Simulation summary

At the r2SCAN+rVV10 level, Ba6Bi2AsN (space group P21/c) shows a calculated least direct gap of 0.85 eV and a calculated band gap with spin-orbit coupling of 0.85 eV. At the HSE06 hybrid DFT level, AlGeP (space group No. 156) shows a calculated least direct gap of 1.78 eV. According to HSE06 hybrid DFT, GaGe3Cl7 (space group No. 12) has a calculated least direct gap of 3.23 eV and a calculated band gap with spin-orbit coupling of 3.01 eV. According to HSE06 hybrid DFT, Be13Si3B6C2 (space group P-4m2) has a calculated least direct gap of 0.86 eV. According to HSE06 hybrid DFT, YbBrCl2 (space group No. 12) has a calculated least direct gap of 2.97 eV. At the r2SCAN+D4 level, GeAs4Te7 (space group No. 164) shows a calculated least direct gap of 0.45 eV. At the HSE06 hybrid DFT level, orthorhombic yttrium ultraphosphate shows a calculated least direct gap of 7.69 eV. At the HSE06 hybrid DFT level, ZnCu2SiTe2S2 (space group No. 42) shows a calculated least direct gap of 0.96 eV and a calculated band gap with spin-orbit coupling of 0.95 eV. At the HSE06 hybrid DFT level, Cs2Te4O9 (space group I-42d) shows a calculated least direct gap of 3.81 eV, a calculated band gap with spin-orbit coupling of 3.76 eV and a calculated least direct gap with spin-orbit coupling of 3.76 eV. At the HSE06 hybrid DFT level, Mo2O5 (space group Pmmn) shows a calculated least direct gap of 1.78 eV. At the HSE06 hybrid DFT level, InNd4SbS9 (space group No. 96) (geometry optimized with r2SCAN) (remark: 4f levels left out) shows a calculated least direct gap of 3.12 eV. At the r2SCAN meta-GGA level, OsInO4 (space group No. 14) shows a calculated least direct gap of 0.57 eV.